{"compound": "cubic Cs3Pb4Cl12 (cesium lead chloride)", "space_group": "Im-3, cubic", "method": "r²SCAN+rVV10", "energy above the convex hull [meV/atom]": 63, "cohesive energy (E_coh) [eV per atom]": 3.26, "electronic DOS g(E_F) [per eV per atom]": 0.17, "band value of the electronic specific heat coefficient [mJ/(mol K²)]": 7.8, "density ρ [g/cm3]": 4.04, "formation energy with SOC [eV per atom]": -1.597}
{"compound": "orthorhombic Y2Rh3Ir2B4 (yttrium rhodium iridium boride)", "space_group": "Fmmm, orthorhombic", "method": "DFT-r2SCAN", "energy above the convex hull [meV/atom]": 2, "cohesive energy (E_coh) [eV per atom]": 6.61, "electronic DOS g(E_F) [per eV per atom]": 0.35, "band value of the electronic specific heat coefficient [mJ/(mol K²)]": 9.1, "density ρ [g/cm3]": 10.13, "formation energy with SOC [eV per atom]": -0.820}
{"compound": "hexagonal Sr-Mg-Zn compound SrMg3Zn3", "space_group": "P6_3/m, hexagonal", "method": "DFT-r2SCAN", "energy above the convex hull [meV/atom]": 98, "cohesive energy (E_coh) [eV per atom]": 1.69, "electronic DOS g(E_F) [per eV per atom]": 0.52, "band value of the electronic specific heat coefficient [mJ/(mol K²)]": 8.54, "density ρ [g/cm3]": 3.83}
{"compound": "monoclinic La6Bi2Te3S", "space_group": "C2/m, monoclinic", "method": "r²SCAN+rVV10", "energy above the convex hull [meV/atom]": 33, "cohesive energy (E_coh) [eV per atom]": 5.17, "electronic DOS g(E_F) [per eV per atom]": 0.33, "band value of the electronic specific heat coefficient [mJ/(mol K²)]": 9.4, "density ρ [g/cm3]": 6.94, "formation energy with SOC [eV per atom]": -1.743}